Calculated properties

InGa3Al3As7 (R3m) by DFT (PBEsol) -> volume 23.5 Å^3/atom